Crystal	Symmetry	Functional	Result
AgPt	P4/nmm	WC	N(E) within ~0.2 eV of E_F 0.869 states/eV per atom; average Fermi velocity 4.067 10⁵ m/s
K4Cu8Te11	C2/m	r2SCAN+rVV10	⟨q_Bader⟩(K) 0.80 e; ⟨q_Bader⟩(Cu) 0.16 e; ⟨q_Bader⟩(Te) -0.41 e
C9H4BrN3S2	P21/c	r2SCAN+rVV10	electron occupation of the 3p subshell per sulfur atom 3.4; normalized first moment of the occupied S 3p projected density of states about the VBM -4.06 eV; electron occupation of the 4p subshell per bromine atom 5.0; normalized first moment of the occupied Br 4p projected density of states about the VBM -2.86 eV
Mg2ZrPd9	P4/mmm	DFT-r2SCAN	CIELAB lightness L* 84; a* coordinate in CIELAB color space -6; CIELAB b* 1; C*_ab 6